formula, symmetry, functional, remark, result
RhSeI, #216, DFT (r2SCAN), -, magnetic moment per formula unit 0.00 μB
InRhV2O8, Pmma, DFT (r2SCAN), -, magnetic moment 0.00 μB/formula unit
hafnium osmium silicide (Hf₄Os₃Si), #229, DFT (r2SCAN), -, magnetic moment 0.00 μB per formula unit
KFeIO6, P312, DFT (r2SCAN), the magnetic order is undecided, magnetic moment 2.00 μB/formula unit
Ti₂MoCu intermetallic, #123, DFT (r2SCAN), -, total magnetic moment per formula unit 0.00 μB
YHf₉Re₃Os intermetallic, #194, DFT (r2SCAN), -, magnetic moment 0.00 μB/formula unit
radium gadolinium neptunium oxide (Ra₂GdNpO₆), #225, r2SCAN+U, -, magnetic moment 9.0 μB per formula unit
copper vanadium oxide (CuV₃O₈), #12, DFT-LDA, doubtful: the result may have an error that comes from the set-up or the analysis, net magnetic moment 0.00 μB/formula unit
La2LuGa4AlO12, I41/acd, DFT (r2SCAN), -, total magnetic moment 0.00 μB per formula unit
MnFe₂Co intermetallic, #187, DFT (PBE), doubtful; another spin order may be lower, total magnetic moment 2.39 μB per formula unit
cesium cobalt oxide (Cs₇Co₇O₁₆), #215, r2SCAN+U, -, net moment per formula unit 8.00 μB
Li7O3F, P-3m1, DFT (r2SCAN), -, net magnetic moment 0.00 μB per formula unit
SrYAgS3, C2/m, DFT (r2SCAN), -, total magnetic moment per formula unit 0.00 μB
gadolinium zinc oxide (Gd₂Zn₂O₅), #12, DFT (r2SCAN), the magnetic order is undecided, total spin moment 0.00 μB/formula unit
Hf₂CAs, #194, DFT (r2SCAN), -, magnetic moment per formula unit 0.00 μB
molybdenum chloride (MoCl₃), #167, LDA+U+SOC, -, magnetic moment 0.00 μB/formula unit
SnIrS4, C2/m, r2SCAN+rVV10, -, magnetic moment 0.27 μB per formula unit
potassium yttrium telluride (K₃Y₄Te₈), #166, r2SCAN+rVV10, -, magnetic moment 0.00 μB per formula unit
Ba4Pt5Cd, C2/m, DFT (r2SCAN), -, total magnetic moment 0.00 μB per formula unit
copper gallium oxide (Cu₂GaO₄), #141, DFT (r2SCAN), -, net moment 3.00 μB/formula unit
lanthanum manganese hafnium oxide (La₂MnHfO₆), #123, LAK, another spin order may be lower, magnetic moment 4.28 μB/formula unit
C₈H₂₄Cl₂CuN₄O₈, #2, r2SCAN+rVV10, -, net moment per formula unit 1.00 μB
cesium lanthanum plutonium sulfide (Cs₄La₃PuS₈), #166, r2SCAN+rVV10, -, net magnetic moment 5.00 μB/formula unit
calcite-type AlBO₃, #167, DFT (r2SCAN), -, total magnetic moment per formula unit 0.00 μB
Mn₃SbO₆, #1, r2SCAN+rVV10, the magnetic order is undecided, net magnetic moment 0.00 μB/formula unit
MnCoAsF, #99, r2SCAN+rVV10, -, total spin moment 0.10 μB/formula unit
lead cobalt tin telluride (Pb₂₃CoSn₈Te₃₂), #8, r2SCAN+rVV10, -, total magnetic moment 0.00 μB/formula unit
Sr₄Rh intermetallic, #64, r2SCAN+rVV10, -, total magnetic moment per formula unit 0.00 μB
Ni₂PdSn₄ intermetallic, #166, DFT (r2SCAN), -, magnetic moment 0.00 μB/formula unit
Mn₂AlZn intermetallic, #123, SOGGA, other calculations of this phase find no net moment, net magnetic moment 5.43 μB/formula unit
sodium gold sulfide (Na₃Au₅S₄), #68, DFT (r2SCAN), -, total spin moment 0.00 μB/formula unit
VCo₂ intermetallic, #71, DFT-LDA, another spin order may be lower, total moment μ_tot 1.28 μB per formula unit